Y4Ag3Ga (R-3m); r2SCAN meta-GGA; unscreened plasma energy of free electrons: 3.88 eV; lowest plasmon: 11.83 eV; plasmonic quality −ε1/ε2 at 633 nm: 0.07; sunlight absorbed by an opaque piece: 46 %; daylight through a 10 nm film: 38 %; width of hyperbolic range: 0.00 eV
LaCuGe3 (Cmmm, #65); r2SCAN meta-GGA; unscreened plasma energy of free electrons: 3.97 eV; least unscreened plasma energy over polarisations: 2.37 eV; lowest plasmon: 14.70 eV; plasmonic quality −ε1/ε2 at 633 nm: 0.17; sunlight absorbed by an opaque piece: 38 %; daylight through a 10 nm film: 26 %
Cu3In (Pmmn); r2SCAN meta-GGA; unscreened plasma energy of free electrons: 8.25 eV; least unscreened plasma energy over polarisations: 7.78 eV; lowest plasmon: 12.10 eV; plasmonic quality −ε1/ε2 at 633 nm: 3.7; sunlight absorbed by an opaque piece: 21 %; daylight through a 10 nm film: 58 %
LaHfAs2 (R-3m, #166); r2SCAN meta-GGA; unscreened plasma energy of free electrons: 4.46 eV; least unscreened plasma energy over polarisations: 4.35 eV; lowest plasmon: 11.84 eV; sunlight absorbed by an opaque piece: 57 %; daylight through a 10 nm film: 38 %; width of hyperbolic range: 0.00 eV